DFT results

HSE06 hybrid DFT gives the (110) surface of YAG (yttrium aluminum garnet) (space group Ia$\bar{3}$d) (terminated by half a plane of Al over O, from the bulk band edges) a surface electron affinity χ of 1.64 eV.
WC predicts that the (11$\bar{2}$0) surface of lanthanum lutetium oxide (space group P6$_3$/mmc) (slab thickness = 7.6 Å) (remark: doubtful: the pseudopotential, basis or grid may have caused an error) has a surface electron affinity χ of 1.29 eV.
TM gives the (110) surface of ThNiPb (space group F$\bar{4}$3m) (slab thickness = 13.9 Å) a surface electron affinity χ of 3.45 eV.
HSE06 hybrid DFT gives the (101) surface of Ga$_2$GeTe (space group I$\bar{4}$2d) (terminated by half a plane of Te over Ga, from the bulk band edges) a surface electron affinity χ of 4.12 eV.
HSE06 hybrid DFT predicts that the (100) surface of MgZrN$_2$ (space group I4$_1$/amd) (terminated by MgZrN$_2$ over MgZrN$_2$, from the bulk band edges) has a surface electron affinity χ of 3.04 eV.
r2SCAN+rVV10 gives the (100) surface of MgMnSe$_2$ (space group P$\bar{4}$m2) (terminated by MgSe over MnSe, from the bulk band edges) a surface electron affinity χ of 3.30 eV.
HSE06 hybrid DFT gives a free-standing 2D crystal of ScSb$_3$Se$_4$Te$_2$ (remark: doubtful) an electron affinity χ of 4.65 eV.
HSE06 hybrid DFT predicts that the (11-20) surface of TiNb3O6 (space group R-3) (ending in O over O (out of NbO2), NbO (out of NbO2) and NbO, from the bulk band edges) has a surface electron affinity χ of 4.27 eV.
r2SCAN meta-GGA predicts that the (100) surface of sodium hemiphosphate (space group P2$_1$/c) (terminated by H over H and O, from the bulk band edges) has a surface electron affinity χ of 1.95 eV.
r2SCAN meta-GGA gives the (100) surface of Ba$_2$CrO$_5$ (space group C2/m) (terminated by O over Cr, from the bulk band edges) a surface electron affinity χ of 4.43 eV.
HSE06 hybrid DFT predicts that the (11$\bar{2}$0) surface of CdSnAsSb (space group R3m) (slab thickness = 4.4 Å) has a surface electron affinity χ of 3.98 eV.
HSE06 hybrid DFT gives the (010) surface of boron thiophosphate (space group I222) (terminated by 2 S over BP, from the bulk band edges) a surface electron affinity χ of 3.49 eV.
HSE06 hybrid DFT gives the (010) surface of monoclinic Y2O3 (space group C2/m) (ending in Y2O3 over Y2O3, from the bulk band edges) a surface electron affinity χ of 0.01 eV. As measured, Y2O3 (Ia-3) has a surface electron affinity of 1.84 eV.
r2SCAN meta-GGA gives the (11-1) surface of Cu2B2SeS3 (space group C2) (ending in S over Cu, from the bulk band edges) a surface electron affinity χ of 3.39 eV.
r2SCAN meta-GGA gives the (010) surface of Zn$_3$Se$_2$S (space group Cc) (terminated by Zn$_2$SeS over Zn$_2$Se$_2$, from the bulk band edges) a surface electron affinity χ of 3.86 eV.
HSE06 hybrid DFT gives the (110) surface of HgCdSe2 (space group I-42d) (ending in HgCdSe2 over HgCdSe2, from the bulk band edges) a surface electron affinity χ of 5.32 eV.